Calculations on LaY2C6 in C2/m with r²SCAN yield a free-carrier plasma frequency of 6.00 eV, a Fermi-surface rms average of v_F of 8.52 ×10⁵ m/s, a figure of merit ρ_0λ of 12.3 ×10⁻¹⁶ Ω m², a min. plasma freq. of 5.52 eV, a largest intraband plasma frequency of 6.86 eV and a ρλ product along the best axis of 9.63 ×10⁻¹⁶ Ω m².
Calculations on Fe5Co2 in C2/m with r²SCAN yield a free-carrier plasma frequency of 6.22 eV, a Fermi-surface rms average of v_F of 6.70 ×10⁵ m/s, a figure of merit ρ_0λ of 10.7 ×10⁻¹⁶ Ω m², a min. plasma freq. of 6.10 eV, a largest intraband plasma frequency of 6.33 eV and a ρλ product along the best axis of 10.4 ×10⁻¹⁶ Ω m².
With r²SCAN, we obtain for tetragonal La₂Ir₄Ga₃Sb in P4̄m2, No. 115 a free-carrier plasma frequency of 3.46 eV, a Fermi-surface rms average of v_F of 4.56 ×10⁵ m/s, a figure of merit ρ_0λ of 20.8 ×10⁻¹⁶ Ω m², a min. plasma freq. of 1.95 eV, a largest intraband plasma frequency of 4.01 eV and a ρλ product along the best axis of 15.9 ×10⁻¹⁶ Ω m².
Calculations on monoclinic CaLa₆Zn₂ in C2/m, No. 12 with r²SCAN yield a free-carrier plasma frequency of 2.55 eV, a Fermi-surface rms average of v_F of 3.02 ×10⁵ m/s, a figure of merit ρ_0λ of 24.7 ×10⁻¹⁶ Ω m², a min. plasma freq. of 2.21 eV, a largest intraband plasma frequency of 2.76 eV and a ρλ product along the best axis of 21.8 ×10⁻¹⁶ Ω m².
With r²SCAN, we obtain for tetragonal ScHf₂Ga₉ in P4/mmm, No. 123 a free-carrier plasma frequency of 6.30 eV, a Fermi-surface rms average of v_F of 9.14 ×10⁵ m/s, a figure of merit ρ_0λ of 12.5 ×10⁻¹⁶ Ω m², a min. plasma freq. of 6.27 eV, a largest intraband plasma frequency of 6.34 eV and a ρλ product along the best axis of 12.3 ×10⁻¹⁶ Ω m².
Calculations on GdCuSi in P63/mmc with r²SCAN yield a free-carrier plasma frequency of 3.25 eV, a Fermi-surface rms average of v_F of 4.00 ×10⁵ m/s, a figure of merit ρ_0λ of 21.6 ×10⁻¹⁶ Ω m², a min. plasma freq. of 2.25 eV, a largest intraband plasma frequency of 3.65 eV and a ρλ product along the best axis of 18.4 ×10⁻¹⁶ Ω m².
Calculations on La2Ir2AsPO2 in P4mm with r²SCAN yield a free-carrier plasma frequency of 3.18 eV, a Fermi-surface rms average of v_F of 5.01 ×10⁵ m/s, a figure of merit ρ_0λ of 24.6 ×10⁻¹⁶ Ω m², a min. plasma freq. of 0.67 eV, a largest intraband plasma frequency of 3.86 eV and a ρλ product along the best axis of 16.7 ×10⁻¹⁶ Ω m².
Calculations on orthorhombic Pd₂Pt₅Si₃ in Cmc2₁, No. 36 with r²SCAN yield a free-carrier plasma frequency of 3.44 eV, a Fermi-surface rms average of v_F of 4.18 ×10⁵ m/s, a figure of merit ρ_0λ of 19.3 ×10⁻¹⁶ Ω m², a min. plasma freq. of 2.65 eV, a largest intraband plasma frequency of 3.95 eV and a ρλ product along the best axis of 14.6 ×10⁻¹⁶ Ω m².
Calculations on Ag3Sn in Imm2 with r²SCAN yield a free-carrier plasma frequency of 7.12 eV, a Fermi-surface rms average of v_F of 11.5 ×10⁵ m/s, a figure of merit ρ_0λ of 11.9 ×10⁻¹⁶ Ω m², a min. plasma freq. of 6.85 eV, a largest intraband plasma frequency of 7.35 eV and a ρλ product along the best axis of 11.0 ×10⁻¹⁶ Ω m².
With r²SCAN, we obtain for hexagonal MgAg₆Ga₄ in P6̄m2, No. 187 a free-carrier plasma frequency of 6.57 eV, a Fermi-surface rms average of v_F of 10.2 ×10⁵ m/s, a figure of merit ρ_0λ of 12.5 ×10⁻¹⁶ Ω m², a min. plasma freq. of 6.25 eV, a largest intraband plasma frequency of 6.72 eV and a ρλ product along the best axis of 12.3 ×10⁻¹⁶ Ω m².
Calculations on Nd2Pd3Ge5 in Ibam with r²SCAN yield a free-carrier plasma frequency of 3.18 eV, a Fermi-surface rms average of v_F of 4.81 ×10⁵ m/s, a figure of merit ρ_0λ of 26.3 ×10⁻¹⁶ Ω m², a min. plasma freq. of 2.46 eV, a largest intraband plasma frequency of 3.59 eV and a ρλ product along the best axis of 21.6 ×10⁻¹⁶ Ω m².
Calculations on tetragonal ZrNb₄Ir₅ in P4/mmm, No. 123 with r²SCAN yield a free-carrier plasma frequency of 6.80 eV, a Fermi-surface rms average of v_F of 6.02 ×10⁵ m/s, a figure of merit ρ_0λ of 6.95 ×10⁻¹⁶ Ω m², a min. plasma freq. of 6.24 eV, a largest intraband plasma frequency of 7.05 eV and a ρλ product along the best axis of 6.21 ×10⁻¹⁶ Ω m².
With r²SCAN, we obtain for tetragonal Sr₂Zn₄Sn₃Ge in P4̄m2, No. 115 a free-carrier plasma frequency of 4.84 eV, a Fermi-surface rms average of v_F of 9.98 ×10⁵ m/s, a figure of merit ρ_0λ of 22.7 ×10⁻¹⁶ Ω m², a min. plasma freq. of 1.81 eV, a largest intraband plasma frequency of 5.78 eV and a ρλ product along the best axis of 16.3 ×10⁻¹⁶ Ω m².
With r²SCAN, we obtain for tetragonal Nb₅Ru₄Si₄ in I4/m, No. 87 a free-carrier plasma frequency of 3.35 eV, a Fermi-surface rms average of v_F of 3.94 ×10⁵ m/s, a figure of merit ρ_0λ of 18.3 ×10⁻¹⁶ Ω m², a min. plasma freq. of 3.17 eV, a largest intraband plasma frequency of 3.69 eV and a ρλ product along the best axis of 14.6 ×10⁻¹⁶ Ω m².
With r²SCAN, we obtain for monoclinic YNiCu₁₁ in C2/m, No. 12 a free-carrier plasma frequency of 4.99 eV, a Fermi-surface rms average of v_F of 5.72 ×10⁵ m/s, a figure of merit ρ_0λ of 11.9 ×10⁻¹⁶ Ω m², a min. plasma freq. of 4.21 eV, a largest intraband plasma frequency of 5.41 eV and a ρλ product along the best axis of 10.5 ×10⁻¹⁶ Ω m².
Calculations on HfFe2Pd8 in C2/m with r²SCAN yield a free-carrier plasma frequency of 3.24 eV, a Fermi-surface rms average of v_F of 3.34 ×10⁵ m/s, a figure of merit ρ_0λ of 18.6 ×10⁻¹⁶ Ω m², a min. plasma freq. of 2.99 eV, a largest intraband plasma frequency of 3.56 eV and a ρλ product along the best axis of 16.3 ×10⁻¹⁶ Ω m².
Calculations on orthorhombic Mg₂AgIn in Pmm2, No. 25 with r²SCAN yield a free-carrier plasma frequency of 6.56 eV, a Fermi-surface rms average of v_F of 10.9 ×10⁵ m/s, a figure of merit ρ_0λ of 13.1 ×10⁻¹⁶ Ω m², a min. plasma freq. of 5.94 eV, a largest intraband plasma frequency of 7.21 eV and a ρλ product along the best axis of 11.6 ×10⁻¹⁶ Ω m².
Calculations on monoclinic ScZr₆Zn₂ in C2/m, No. 12 with r²SCAN yield a free-carrier plasma frequency of 2.65 eV, a Fermi-surface rms average of v_F of 2.63 ×10⁵ m/s, a figure of merit ρ_0λ of 20.2 ×10⁻¹⁶ Ω m², a min. plasma freq. of 2.17 eV, a largest intraband plasma frequency of 3.21 eV and a ρλ product along the best axis of 15.3 ×10⁻¹⁶ Ω m².
Calculations on Sc3Ir4In in R-3m with r²SCAN yield a free-carrier plasma frequency of 0.85 eV, a Fermi-surface rms average of v_F of 4.46 ×10⁵ m/s, a figure of merit ρ_0λ of 344 ×10⁻¹⁶ Ω m², a min. plasma freq. of 0.82 eV, a largest intraband plasma frequency of 0.86 eV and a ρλ product along the best axis of 339 ×10⁻¹⁶ Ω m².
Calculations on orthorhombic Dy₅Pd₂In₄ in Pbam, No. 55 with r²SCAN yield a free-carrier plasma frequency of 2.78 eV, a Fermi-surface rms average of v_F of 3.37 ×10⁵ m/s, a figure of merit ρ_0λ of 24.3 ×10⁻¹⁶ Ω m², a min. plasma freq. of 1.76 eV, a largest intraband plasma frequency of 3.85 eV and a ρλ product along the best axis of 15.0 ×10⁻¹⁶ Ω m².
With r²SCAN, we obtain for La2FeGa6 in Fm-3m a free-carrier plasma frequency of 4.12 eV, a Fermi-surface rms average of v_F of 6.40 ×10⁵ m/s, a figure of merit ρ_0λ of 20.2 ×10⁻¹⁶ Ω m² and a charge-current spin polarization P_j of 5 %.
With r²SCAN, we obtain for monoclinic V₂Ni₃Rh₄ in C2/m, No. 12 a free-carrier plasma frequency of 3.41 eV, a Fermi-surface rms average of v_F of 2.34 ×10⁵ m/s, a figure of merit ρ_0λ of 11.1 ×10⁻¹⁶ Ω m², a min. plasma freq. of 3.21 eV, a largest intraband plasma frequency of 3.58 eV and a ρλ product along the best axis of 10.4 ×10⁻¹⁶ Ω m².
With r²SCAN, we obtain for orthorhombic Fe₂CoAl in Immm, No. 71 a free-carrier plasma frequency of 6.01 eV, a Fermi-surface rms average of v_F of 5.38 ×10⁵ m/s, a figure of merit ρ_0λ of 8.79 ×10⁻¹⁶ Ω m², a min. plasma freq. of 5.62 eV, a largest intraband plasma frequency of 6.34 eV and a ρλ product along the best axis of 7.20 ×10⁻¹⁶ Ω m².
With r²SCAN, we obtain for Mn6Fe2Co in P21/m a free-carrier plasma frequency of 1.60 eV, a Fermi-surface rms average of v_F of 1.67 ×10⁵ m/s, a figure of merit ρ_0λ of 35.3 ×10⁻¹⁶ Ω m², a min. plasma freq. of 0.86 eV, a largest intraband plasma frequency of 2.40 eV and a ρλ product along the best axis of 17.0 ×10⁻¹⁶ Ω m².
Calculations on tetragonal ScVPt₆ in P4/mmm, No. 123 with r²SCAN yield a free-carrier plasma frequency of 3.65 eV, a Fermi-surface rms average of v_F of 3.73 ×10⁵ m/s, a figure of merit ρ_0λ of 15.3 ×10⁻¹⁶ Ω m², a min. plasma freq. of 2.56 eV, a largest intraband plasma frequency of 4.09 eV and a ρλ product along the best axis of 12.5 ×10⁻¹⁶ Ω m².
Calculations on BaIrPd2In4 in R-3m with r²SCAN yield a free-carrier plasma frequency of 4.38 eV, a Fermi-surface rms average of v_F of 6.39 ×10⁵ m/s, a figure of merit ρ_0λ of 17.6 ×10⁻¹⁶ Ω m², a min. plasma freq. of 2.45 eV, a largest intraband plasma frequency of 5.08 eV and a ρλ product along the best axis of 13.5 ×10⁻¹⁶ Ω m².
Calculations on orthorhombic TiRh in Cmmm, No. 65 with r²SCAN yield a free-carrier plasma frequency of 4.79 eV, a Fermi-surface rms average of v_F of 3.66 ×10⁵ m/s, a figure of merit ρ_0λ of 8.65 ×10⁻¹⁶ Ω m², a min. plasma freq. of 4.53 eV, a largest intraband plasma frequency of 5.05 eV and a ρλ product along the best axis of 7.75 ×10⁻¹⁶ Ω m².
Calculations on tetragonal BaCu₂Sb₂ in I4/mmm, No. 139 with r²SCAN yield a free-carrier plasma frequency of 2.76 eV, a Fermi-surface rms average of v_F of 4.58 ×10⁵ m/s, a figure of merit ρ_0λ of 32.6 ×10⁻¹⁶ Ω m², a min. plasma freq. of 2.52 eV, a largest intraband plasma frequency of 2.87 eV and a ρλ product along the best axis of 30.4 ×10⁻¹⁶ Ω m².
Calculations on tetragonal Zr₂MnPd₉ in P4/mmm, No. 123 with r²SCAN yield a free-carrier plasma frequency of 3.76 eV, a Fermi-surface rms average of v_F of 5.80 ×10⁵ m/s, a figure of merit ρ_0λ of 22.5 ×10⁻¹⁶ Ω m², a min. plasma freq. of 2.70 eV, a largest intraband plasma frequency of 4.19 eV and a ρλ product along the best axis of 18.4 ×10⁻¹⁶ Ω m².
Calculations on cubic Ce₆PuCoSn₂ in Fm3̄m, No. 225 with r²SCAN yield a free-carrier plasma frequency of 1.51 eV, a Fermi-surface rms average of v_F of 2.06 ×10⁵ m/s and a figure of merit ρ_0λ of 54.3 ×10⁻¹⁶ Ω m².
With r²SCAN, we obtain for tetragonal V₂CoPt in P4/mmm, No. 123 a free-carrier plasma frequency of 5.48 eV, a Fermi-surface rms average of v_F of 4.29 ×10⁵ m/s, a figure of merit ρ_0λ of 7.63 ×10⁻¹⁶ Ω m², a min. plasma freq. of 4.58 eV, a largest intraband plasma frequency of 5.87 eV and a ρλ product along the best axis of 6.17 ×10⁻¹⁶ Ω m².
Calculations on Ni6RhPt3 in P21/m with r²SCAN yield a free-carrier plasma frequency of 4.60 eV, a Fermi-surface rms average of v_F of 3.13 ×10⁵ m/s, a figure of merit ρ_0λ of 10.5 ×10⁻¹⁶ Ω m², a min. plasma freq. of 4.53 eV, a largest intraband plasma frequency of 4.72 eV and a ρλ product along the best axis of 10.1 ×10⁻¹⁶ Ω m².